{"compound": "rhombohedral CdIn4Sb4Se", "space_group": "R3m, No. 160", "system": "for T = 600 K", "method": "r²SCAN+rVV10", "wavenumber below which modes carry 50% of the heat in a polycrystal with 100 nm grains [1/cm]": 37, "wavenumber below which modes carry 90% of the heat in a polycrystal with 100 nm grains [1/cm]": 88}
{"compound": "columbite-type nickel metavanadate", "space_group": "Pbcn, No. 60", "system": "(110) surface plane, outermost layer VO, subsurface O", "method": "r²SCAN+U", "outward relaxation of surface V atoms relative to the slab center [Å]": -0.87, "outward relaxation of surface O atoms relative to the slab center [Å]": 0.06}
{"compound": "monoclinic Sr4AuBi2Sb2", "space_group": "C2/m, No. 12", "method": "r²SCAN+rVV10", "G-modulus [GPa]": 13.2, "E-modulus [GPa]": 35.2, "Poisson's coefficient ν": 0.33, "density [g/cm³]": 6.41, "bulk modulus B [GPa]": 34.2, "universal elastic anisotropy (A_U)": 3.0}
{"compound": "tetragonal Rb3TlBr4", "space_group": "I4/mmm, No. 139", "method": "r²SCAN+rVV10", "m_e* [mₑ]": 0.63}